DFT results

## Cd$_{5}$STe$_{4}$ (R3m)
SevenNet-l3i5 (machine-learned potential) results
conventional cell volume (hexagonal axes): 1028 Å³
number of formula units Z: 3
volume per atom: 34.26 Å³

## Rb$_{2}$MoCl$_{4}$ (P4/mmm)
r²SCAN+U+rVV10 results
unit-cell volume (7 atoms): 227.2 Å³
volume per atom: 32.46 Å³

## DyPd2Sb (Fm-3m)
GGA-PBE results
unit cell volume: 316.5 Å³
number of atoms in the cell: 16

## LaPtGe$_{3}$ (I4mm)
PET-OMAD-S (machine-learned potential) results
cell volume: 197.7 Å³
number of formula units Z: 2

## Ti$_{3}$W$_{3}$Al$_{2}$C$_{4}$ (P3m1)
MACE-MPA-0 (machine-learned potential) results
conventional cell volume: 146.9 Å³
number of formula units Z: 1

## ThOS (P4/nmm)
r²SCAN results
conventional cell volume: 107.1 Å³
number of atoms in the cell: 6

## Pb$_{3}$CdSe$_{4}$ (R$\bar{3}$m)
SOGGA11 results
volume of the conventional unit cell (hexagonal axes, Z = 3): 649.4 Å³
volume per atom: 27.06 Å³

## Pb$_{2}$O$_{3}$ (Pnma)
r²SCAN+rVV10 results
unit cell volume: 296.4 Å³
number of atoms in the cell: 20